Compound  Space group  Case  Theory  Remark  Result  lab value
AlB2-type NbB2  P6/mmm  -1% uniaxial strain along [0001]  MACE-MPA-0 (machine-learned potential)  -  lowest zone-centre optic mode frequency (negative when imaginary) 360.1 1/cm  -
L12 ScAl3  Pm-3m  -  optB88-vdW  -  theoretical E_g 0.0 eV  -
RuOsAu3Al3  P4mm  -  DFT (PBEsol)  -  net spin moment 0.0 μB per atom  -
Ge2TeSe  -  2D sheet, -1% uniaxial strain along a shortest lattice vector  DFT-LDA  -  reciprocal of the direction-averaged inverse hole effective mass 0.239 mₑ  -
KLaO2  R-3m  -  G0W0@r2SCAN  -  G0W0-corrected r2SCAN minimum direct band gap 5.85 eV; E_g,dir − E_g (G0W0 on r2SCAN) 0.00 eV  -
Ni3Zn2  I4/mmm  -  r2SCAN meta-GGA  -  volumetric mass density 8.98 g/cm^3; cohesive energy 3.55 eV/atom; density of states at the Fermi energy 0.608 per eV per atom  -
InGa4As3Sb2  Cm  (010) surface, 8.4 Å film  DFT (PBEsol)  -  specific surface energy 0.6 J/m^2  -
Mn2Co4BeZn  P4/mmm  -  r2SCAN meta-GGA  -  ΔH_f 0.0 eV/atom  -
IrSBr5  Cc  -  r2SCAN+rVV10  -  net spin moment 0.0 μB per atom  -
Th2N2S  P-3m1  -  r2SCAN meta-GGA  -  ε(0) 22  -
C15 TaV2  Fd-3m  at 2 GPa  DFT (PBEsol)  -  intrinsic resistivity at 300 K 83 uOhm cm  -
Sc2CrO5  Imm2  -  r2SCAN+U  the magnetic order is undecided  net spin moment 0.2 μB per atom  -
SrP  P-62m  -  HSE06 hybrid DFT  -  theoretical minimum direct band gap 1.849 eV  -
Na2DyInSe4  R-3m  -  r2SCAN+rVV10  -  V/N 24 Å3/atom  -
Bi2GeTe4  R-3m  start: r²SCAN  G0W0@r2SCAN  -  G0W0-corrected r2SCAN minimum direct band gap 1.03 eV; E_g,dir − E_g (G0W0 on r2SCAN) 0.07 eV  band gap = 0.2 eV (0 K)
GaPO4  I-4  -  G0W0@r2SCAN (with r2SCAN's spin-orbit coupling added)  -  theoretical G0W0+SOC direct band gap 8.90 eV; theoretical G₀W₀+SOC gap difference E_g(direct) − E_g(fundamental) 0.29 eV  -
K4NaAs2  R-3m  -  r2SCAN+rVV10  -  volumetric mass density 2.38 g/cm^3; energy relative to the most stable decomposition products 44 meV atom⁻¹; cohesive energy 2.04 eV/atom  -
SrHf2O4F2  P2_1/c  -  HSE06 hybrid DFT  -  theoretical minimum vertical gap between the valence and conduction bands 5.86 eV; theoretical electronic band gap E_g with SOC included 5.86 eV  -
BaSrSn6  P-6m2  -  r2SCAN, from the optical spectrum  -  free-carrier plasma energy 5.28 eV  -
B1 RbCl  -  -  DFT (PBEsol)  -  constant-volume pressure rise per kelvin at 300 K from DFT-PBEsol 1.84 MPa/K  -
Tl2Fe2Cr2O11  R3m  -  r2SCAN+U  -  volumetric mass density 5.57 g/cm^3; energy relative to the most stable decomposition products 149 meV atom⁻¹  -
D022 TiAl3  -  -  DFT (PBEsol)  without LO-TO splitting  ω_max(Γ) 351 1/cm  -
FeH  F-43m  -  r2SCAN meta-GGA  -  volumetric mass density 6.31 g/cm^3; energy relative to the most stable decomposition products 122 meV atom⁻¹; cohesive energy 3.38 eV/atom; density of states at the Fermi energy 0.47 per eV per atom  -
Ca5La4Pd6  R3  -  PET-OMat, quasi-harmonic to first order, on a structure that the potential relaxed and DFT didn't  -  α_L (directional avg., 300 K, ML potential) 16.0 ppm/°C; Grüneisen parameter γ at 300 K (MLIP) 1.39; constant-volume temperature derivative of pressure at 300 K from a machine-learned force field 2.04 MPa/K; lattice thermal expansion coefficient (1/a)(da/dT) at 300 K with an ML potential 11.4 ppm/°C; α_b (300 K, MLIP) 11.4 ppm/°C; MLIP-predicted c-axis CTE at 300 K 25.2 ppm/°C  -